Simulation summary

With DFT-r2SCAN, we obtain for KGeIO6 (space group P312) a cell volume of 132.4 Å³ and a number of formula units Z of 1.
With r2SCAN-L, we obtain for Rb2NbF4 (space group I4/mmm) a cell volume (Z = 2) of 256.6 Å³.
Calculations on triclinic Zr<sub>2</sub>IrSn (space group P-1) with DFT-r2SCAN yield a cell volume (Z = 4) of 336.6 Å³.
With DFT-PBE, we obtain for cubic Pd<sub>2</sub>AgCu (space group Fm-3m) a cell volume of 244.9 Å³ and a number of atoms in the cell of 16.
With PET-MAD-S 1.6 (machine-learned potential), we obtain for monoclinic Sr<sub>2</sub>Ta<sub>2</sub>Ir<sub>4</sub>Ga (space group C2/m) a cell volume (18 atoms) of 395.6 Å³.
With DFT-r2SCAN, we obtain for antifluorite magnesium germanide (space group Fm-3m) a cell volume (Z = 4) of 256.6 Å³ and a volume per atom of 21.39 Å³.
With DFT-r2SCAN, we obtain for orthorhombic WMnCo<sub>2</sub> (space group Cmcm) a cell volume of 204.3 Å³, a number of formula units Z of 4 and a volume per atom of 12.77 Å³.
With r2SCAN+rVV10, we obtain for KH3Se2O6 (space group Pbcn) a cell volume (Z = 4) of 604.3 Å³.
With DFT-r2SCAN, we obtain for tetragonal TaIr<sub>4</sub>Al<sub>5</sub> (space group P4/mmm) a cell volume (Z = 1) of 140.3 Å³.
Calculations on hcp silver (space group P6<sub>3</sub>/mmc) with EAM (force field) yield a cell volume of 34.42 Å³ and a number of atoms in the cell of 2.
With DFT-r2SCAN, we obtain for hexagonal BaHfTe<sub>2</sub> (space group P6<sub>3</sub>/mmc) a cell volume (Z = 2) of 253.1 Å³.
With DFT-PBEsol, we obtain for rhombohedral Ni<sub>8</sub>SiGe<sub>7</sub> (space group R3) a cell volume (hexagonal axes, 48 atoms) of 599.0 Å³.
With DFT-r2SCAN, we obtain for orthorhombic Mg<sub>2</sub>CdHg<sub>2</sub>Te<sub>5</sub> (space group C222<sub>1</sub>) a cell volume of 1390 Å³ and a number of formula units Z of 4.
With DFT-r2SCAN, we obtain for Li2SO4·H2O (space group P1) a cell volume (10 atoms) of 101.8 Å³.
With DFT-PBEsol, we obtain for monoclinic CoCuAu<sub>2</sub>In<sub>2</sub> (space group C2/m) a cell volume (12 atoms) of 219.5 Å³.
With DFT-r2SCAN, we obtain for rhombohedral LaAlH<sub>6</sub> (space group R-3m) a cell volume (hexagonal axes) of 232.1 Å³ and a number of formula units Z of 3.